At the r²SCAN+U level, Al1 Ni1 O6 Te1 in P4₂nm shows a maximum spin moment within an atomic sphere of 1.03 Bohr magnetons and an energy difference E_non-AM − EAM between the most stable non-altermagnetic and altermagnetic orders of -34 meV per magnetic atom.
At the r²SCAN+U level, Cs1 O6 U2 in Imma shows a maximum spin moment within an atomic sphere of 0.90 Bohr magnetons, a mean spin splitting ⟨ΔEs⟩ of the filled bands (topmost 1 eV) of 0.001 eV, an avg. spin splitting (CBM to CBM + 1 eV) of 0.012 eV and an energy difference E_non-AM − EAM between the most stable non-altermagnetic and altermagnetic orders of 0.0 meV per magnetic atom.
At the r2SCAN level, gadolinium pyrogermanate in P4₁2₁2 shows a maximum spin moment within an atomic sphere of 6.85 Bohr magnetons, a mean spin splitting ⟨ΔEs⟩ of the filled bands (topmost 1 eV) of 0.010 eV, an avg. spin splitting (CBM to CBM + 1 eV) of 0.003 eV and an energy difference E_non-AM − EAM between the most stable non-altermagnetic and altermagnetic orders of 0.3 meV per magnetic atom.
According to r²SCAN+U, F6 Fe2 Zn1 in P4₂/mnm has a maximum spin moment within an atomic sphere of 3.46 Bohr magnetons and an energy difference E_non-AM − EAM between the most stable non-altermagnetic and altermagnetic orders of -0.1 meV per magnetic atom.
According to r2SCAN, Sn1 Ti1 Zr1 in I4/mmm has a maximum spin moment within an atomic sphere of 0.85 Bohr magnetons.
According to r²SCAN+U, Cu1 F6 Pd2 in P4₂/mnm has a maximum spin moment within an atomic sphere of 1.36 Bohr magnetons, a mean spin splitting ⟨ΔEs⟩ of the filled bands (topmost 1 eV) of 0.062 eV, an avg. spin splitting (CBM to CBM + 1 eV) of 0.056 eV and an energy difference E_non-AM − EAM between the most stable non-altermagnetic and altermagnetic orders of 8.0 meV per magnetic atom.
At the r2SCAN level, Al1 In1 Ir1 O6 in P3̄1c shows a maximum spin moment within an atomic sphere of 1.04 Bohr magnetons.
At the r2SCAN level, Fe2 La1 P1 Si1 in I4mm shows a maximum spin moment within an atomic sphere of 2.27 Bohr magnetons and an energy difference E_non-AM − EAM between the most stable non-altermagnetic and altermagnetic orders of -90 meV per magnetic atom.